DFT results

monoclinic Ba2 Cu2 Hf1 S5 (space group C2/m, No. 12) was studied in r2SCAN, where its lattice vibrational free energy at 50 K equals 31 meV atom⁻¹, its lattice vibrational free energy at 100 K equals 26 meV atom⁻¹, its lattice vibrational free energy at 200 K equals 6 meV atom⁻¹, its lattice vibrational free energy at 298 K equals -26 meV atom⁻¹, its lattice vibrational free energy at 600 K equals -164 meV atom⁻¹ and its lattice vibrational free energy at 1000 K equals -407 meV atom⁻¹.
monoclinic La5 Nb2 O12 (space group C2/m, No. 12) was studied in r2SCAN, where its lattice vibrational free energy at 50 K equals 55 meV atom⁻¹, its lattice vibrational free energy at 100 K equals 53 meV atom⁻¹, its lattice vibrational free energy at 200 K equals 42 meV atom⁻¹, its lattice vibrational free energy at 298 K equals 23 meV atom⁻¹, its lattice vibrational free energy at 600 K equals -74 meV atom⁻¹ and its lattice vibrational free energy at 1000 K equals -261 meV atom⁻¹.
trigonal Co1 H6 K2 Li1 (space group P-3m1, No. 164) was studied in r2SCAN, where its lattice vibrational free energy at 50 K equals 136 meV atom⁻¹, its lattice vibrational free energy at 100 K equals 135 meV atom⁻¹, its lattice vibrational free energy at 200 K equals 126 meV atom⁻¹, its lattice vibrational free energy at 298 K equals 113 meV atom⁻¹, its lattice vibrational free energy at 600 K equals 49 meV atom⁻¹ and its lattice vibrational free energy at 1000 K equals -80 meV atom⁻¹.
orthorhombic Ba2 Bi2 Sr1 (space group Cmc2_1, No. 36) was studied in r2SCAN+rVV10, where its lattice vibrational free energy at 50 K equals 11 meV atom⁻¹, its lattice vibrational free energy at 100 K equals 0.0 meV atom⁻¹, its lattice vibrational free energy at 200 K equals -38 meV atom⁻¹, its lattice vibrational free energy at 298 K equals -88 meV atom⁻¹, its lattice vibrational free energy at 600 K equals -287 meV atom⁻¹ and its lattice vibrational free energy at 1000 K equals -610 meV atom⁻¹.
Cu (space group Fm-3m) was studied in r2SCAN, where its lattice vibrational free energy at 50 K equals 32 meV atom⁻¹, its lattice vibrational free energy at 100 K equals 29 meV atom⁻¹, its lattice vibrational free energy at 200 K equals 12 meV atom⁻¹, its lattice vibrational free energy at 298 K equals -16 meV atom⁻¹, its lattice vibrational free energy at 600 K equals -144 meV atom⁻¹ and its lattice vibrational free energy at 1000 K equals -374 meV atom⁻¹.
Bi3InTe6 (space group R3m) was studied in r2SCAN+rVV10, where its lattice vibrational free energy at 50 K equals 14 meV atom⁻¹, its lattice vibrational free energy at 100 K equals 4 meV atom⁻¹, its lattice vibrational free energy at 200 K equals -30 meV atom⁻¹, its lattice vibrational free energy at 298 K equals -76 meV atom⁻¹, its lattice vibrational free energy at 600 K equals -263 meV atom⁻¹ and its lattice vibrational free energy at 1000 K equals -570 meV atom⁻¹.
Within r2SCAN, tetragonal Ba2 F1 O3 Sc1 (space group I4mm, No. 107) is found to have a lattice vibrational free energy at 50 K of 46 meV atom⁻¹, a lattice vibrational free energy at 100 K of 43 meV atom⁻¹, a lattice vibrational free energy at 200 K of 28 meV atom⁻¹, a lattice vibrational free energy at 298 K of 5 meV atom⁻¹, a lattice vibrational free energy at 600 K of -109 meV atom⁻¹ and a lattice vibrational free energy at 1000 K of -317 meV atom⁻¹.
Within r2SCAN+rVV10, tetragonal ordered HgGe0.5Si0.5As2 (space group I-4, No. 82) is found to have a lattice vibrational free energy at 50 K of 29 meV atom⁻¹, a lattice vibrational free energy at 100 K of 23 meV atom⁻¹, a lattice vibrational free energy at 200 K of -1 meV atom⁻¹, a lattice vibrational free energy at 298 K of -36 meV atom⁻¹, a lattice vibrational free energy at 600 K of -184 meV atom⁻¹ and a lattice vibrational free energy at 1000 K of -441 meV atom⁻¹.
rhombohedral Bi2 S3 (space group R-3m, No. 166) was studied in r2SCAN+rVV10, where its lattice vibrational free energy at 50 K equals 27 meV atom⁻¹, its lattice vibrational free energy at 100 K equals 21 meV atom⁻¹, its lattice vibrational free energy at 200 K equals -3 meV atom⁻¹, its lattice vibrational free energy at 298 K equals -37 meV atom⁻¹, its lattice vibrational free energy at 600 K equals -186 meV atom⁻¹ and its lattice vibrational free energy at 1000 K equals -444 meV atom⁻¹.
orthorhombic Li1 O3 (space group Imm2, No. 44) was studied in r2SCAN, where its lattice vibrational free energy at 50 K equals 73 meV atom⁻¹, its lattice vibrational free energy at 100 K equals 72 meV atom⁻¹, its lattice vibrational free energy at 200 K equals 62 meV atom⁻¹, its lattice vibrational free energy at 298 K equals 45 meV atom⁻¹, its lattice vibrational free energy at 600 K equals -43 meV atom⁻¹ and its lattice vibrational free energy at 1000 K equals -214 meV atom⁻¹.
anti-CdI2-type Ti2O (space group P-3m1, No. 164) was studied in r2SCAN, where its lattice vibrational free energy at 50 K equals 58 meV atom⁻¹, its lattice vibrational free energy at 100 K equals 57 meV atom⁻¹, its lattice vibrational free energy at 200 K equals 50 meV atom⁻¹, its lattice vibrational free energy at 298 K equals 34 meV atom⁻¹, its lattice vibrational free energy at 600 K equals -51 meV atom⁻¹ and its lattice vibrational free energy at 1000 K equals -222 meV atom⁻¹.
Fe3(O2)4(PO4)2 (space group C2/m) was studied in r2SCAN+U, where its lattice vibrational free energy at 50 K equals 79 meV atom⁻¹, its lattice vibrational free energy at 100 K equals 77 meV atom⁻¹, its lattice vibrational free energy at 200 K equals 68 meV atom⁻¹, its lattice vibrational free energy at 298 K equals 51 meV atom⁻¹, its lattice vibrational free energy at 600 K equals -35 meV atom⁻¹ and its lattice vibrational free energy at 1000 K equals -202 meV atom⁻¹.